Computed values

SrNdCuSe3 (Cmcm, #63) was studied in r²SCAN+rVV10 shifted to the HSE06 gap, where its static refractive index n(0) equals 2.60, its electronic dielectric constant equals 6.76, its real refractive index (589 nm) equals 2.85, its birefringence Δn at long wavelengths equals 0.084, its optical birefringence at 589 nm equals 0.093 and its energy at which direct absorption first reaches 1 per micrometre equals 2.36 eV. Within r²SCAN+rVV10 shifted to the HSE06 gap, Tl2NpGeS4 (P2/m, #10) is found to have a static refractive index n(0) of 3.09, an electronic dielectric constant of 9.53, a real refractive index (589 nm) of 3.43, a birefringence Δn at long wavelengths of 0.113, an optical birefringence at 589 nm of 0.059 and an energy at which direct absorption first reaches 1 per micrometre of 1.58 eV. Within r²SCAN+rVV10 shifted to the HSE06 gap, TaC2H6SeCl5 (Cmc21) is found to have a static refractive index n(0) of 1.92, an electronic dielectric constant of 3.67, a real refractive index (589 nm) of 1.99, a birefringence Δn at long wavelengths of 0.065, an optical birefringence at 589 nm of 0.079 and a V_d of 14. ZnCo(HPO3)2·5H2O (P-1, #2) was studied in r²SCAN+U shifted to the HSE06 gap, where its static refractive index n(0) equals 1.53, its electronic dielectric constant equals 2.35, its real refractive index (589 nm) equals 1.54, its birefringence Δn at long wavelengths equals 0.009, its optical birefringence at 589 nm equals 0.010 and its V_d equals 66. KHgF4 (I4/mcm) was studied in r²SCAN shifted to the HSE06 gap, where its static refractive index n(0) equals 1.67, its electronic dielectric constant equals 2.80, its real refractive index (589 nm) equals 1.75, its birefringence Δn at long wavelengths equals 0.091, its optical birefringence at 589 nm equals 0.135 and its energy at which direct absorption first reaches 1 per micrometre equals 2.39 eV. ZnBeTe2 (Cm) was studied in r²SCAN+rVV10 shifted to the HSE06 gap, where its static refractive index n(0) equals 2.66, its electronic dielectric constant equals 7.06, its real refractive index (589 nm) equals 2.84, its birefringence Δn at long wavelengths equals 0.038, its optical birefringence at 589 nm equals 0.047 and its energy at which direct absorption first reaches 1 per micrometre equals 3.12 eV. Within r²SCAN shifted to the HSE06 gap, BiGa2IrO8 (Cmmm, #65) is found to have a static refractive index n(0) of 2.57, an electronic dielectric constant of 6.61, a real refractive index (589 nm) of 3.04, a birefringence Δn at long wavelengths of 0.362, an optical birefringence at 589 nm of 0.580 and an energy at which direct absorption first reaches 1 per micrometre of 2.01 eV. Within r²SCAN+rVV10 shifted to the HSE06 gap, C7H16F3NO3S (P-1) is found to have a static refractive index n(0) of 1.50, an electronic dielectric constant of 2.24, a real refractive index (589 nm) of 1.50, a birefringence Δn at long wavelengths of 0.018, an optical birefringence at 589 nm of 0.019 and a V_d of 81. Gd3ONSe2 (C2/m) was studied in r²SCAN shifted to the HSE06 gap, where its static refractive index n(0) equals 2.47, its electronic dielectric constant equals 6.09, its real refractive index (589 nm) equals 2.62, its birefringence Δn at long wavelengths equals 0.055, its optical birefringence at 589 nm equals 0.074 and its V_d equals 12. Sc2Te3 (R-3m) was studied in r²SCAN+rVV10 shifted to the HSE06 gap, where its static refractive index n(0) equals 3.17, its electronic dielectric constant equals 10.0, its real refractive index (589 nm) equals 4.18, its birefringence Δn at long wavelengths equals 0.257, its optical birefringence at 589 nm equals 0.548 and its energy at which direct absorption first reaches 1 per micrometre equals 1.91 eV. rhombohedral Cr2S3 was studied in r²SCAN shifted to the HSE06 gap, where its static refractive index n(0) equals 3.28, its electronic dielectric constant equals 10.7, its real refractive index (589 nm) equals 3.80, its birefringence Δn at long wavelengths equals 0.021, its optical birefringence at 589 nm equals 0.053 and its energy at which direct absorption first reaches 1 per micrometre equals 1.41 eV. Within r²SCAN+rVV10 shifted to the HSE06 gap, CaYInCl6 (P-31c, #163) is found to have a static refractive index n(0) of 1.79, an electronic dielectric constant of 3.19, a real refractive index (589 nm) of 1.83, a birefringence Δn at long wavelengths of 0.009, an optical birefringence at 589 nm of 0.007 and a V_d of 24. Within r²SCAN shifted to the HSE06 gap, Sr3MgTa2O9 (P-3m1, #164) is found to have a static refractive index n(0) of 1.98, an electronic dielectric constant of 3.91, a real refractive index (589 nm) of 2.02, a birefringence Δn at long wavelengths of 0.017, an optical birefringence at 589 nm of 0.019 and a V_d of 37. Within r²SCAN shifted to the HSE06 gap, RbCoTiSe3 (P21/m, #11) is found to have a static refractive index n(0) of 3.18, an electronic dielectric constant of 10.1, a real refractive index (589 nm) of 3.09, a birefringence Δn at long wavelengths of 1.063, an optical birefringence at 589 nm of 0.619 and an energy at which direct absorption first reaches 1 per micrometre of 0.94 eV. Within r²SCAN shifted to the HSE06 gap+SOC, Ca8AuAs5 (I-4) is found to have a static refractive index n(0) of 3.20, an electronic dielectric constant of 10.2, a real refractive index (589 nm) of 3.85, a birefringence Δn at long wavelengths of 0.101, an optical birefringence at 589 nm of 0.040 and an energy at which direct absorption first reaches 1 per micrometre of 1.37 eV. CsRb3Cr2O8 (P-3m1, #164) was studied in r²SCAN shifted to the HSE06 gap, where its static refractive index n(0) equals 1.77, its electronic dielectric constant equals 3.12, its real refractive index (589 nm) equals 1.82, its birefringence Δn at long wavelengths equals 0.021, its optical birefringence at 589 nm equals 0.024 and its V_d equals 22. LiCo2P3O10 (P21/m, #11) was studied in r²SCAN+U shifted to the HSE06 gap, where its static refractive index n(0) equals 1.68, its electronic dielectric constant equals 2.81, its real refractive index (589 nm) equals 1.69, its birefringence Δn at long wavelengths equals 0.023, its optical birefringence at 589 nm equals 0.025 and its V_d equals 66. YInTe2 (Pmmn, #59) was studied in r²SCAN+rVV10 shifted to the HSE06 gap, where its static refractive index n(0) equals 3.39, its electronic dielectric constant equals 11.5, its real refractive index (589 nm) equals 4.62, its birefringence Δn at long wavelengths equals 0.276, its optical birefringence at 589 nm equals 0.725 and its energy at which direct absorption first reaches 1 per micrometre equals 1.29 eV. Within r²SCAN shifted to the HSE06 gap, Cu2MnGeS4 (I-42m, #121) is found to have a static refractive index n(0) of 2.67, an electronic dielectric constant of 7.12, a real refractive index (589 nm) of 3.05, a birefringence Δn at long wavelengths of 0.080, an optical birefringence at 589 nm of 0.133 and an energy at which direct absorption first reaches 1 per micrometre of 1.95 eV. Within r²SCAN shifted to the HSE06 gap+SOC, SrBiCuSe3 (P21/m) is found to have a static refractive index n(0) of 3.10, an electronic dielectric constant of 9.59, a real refractive index (589 nm) of 3.66, a birefringence Δn at long wavelengths of 0.193, an optical birefringence at 589 nm of 0.264 and an energy at which direct absorption first reaches 1 per micrometre of 1.32 eV. Within r²SCAN shifted to the HSE06 gap, Rb4AgF5 (I4) is found to have a static refractive index n(0) of 1.49, an electronic dielectric constant of 2.22, a real refractive index (589 nm) of 1.50, a birefringence Δn at long wavelengths of 0.003, an optical birefringence at 589 nm of 0.004 and a V_d of 71. Within r²SCAN+rVV10 shifted to the HSE06 gap, AgTeS2O8 (C2/m, #12) is found to have a static refractive index n(0) of 1.93, an electronic dielectric constant of 3.72, a real refractive index (589 nm) of 2.06, a birefringence Δn at long wavelengths of 0.244, an optical birefringence at 589 nm of 0.266 and an energy at which direct absorption first reaches 1 per micrometre of 2.34 eV. CsTl2CdF5 (Immm, #71) was studied in r²SCAN shifted to the HSE06 gap, where its static refractive index n(0) equals 1.75, its electronic dielectric constant equals 3.08, its real refractive index (589 nm) equals 1.79, its birefringence Δn at long wavelengths equals 0.005, its optical birefringence at 589 nm equals 0.001 and its V_d equals 29. Within r²SCAN+U shifted to the HSE06 gap, Mn2SnF6 (P-31m, #162) is found to have a static refractive index n(0) of 1.65, an electronic dielectric constant of 2.73, a real refractive index (589 nm) of 1.68, a birefringence Δn at long wavelengths of 0.007, an optical birefringence at 589 nm of 0.005 and a V_d of 29.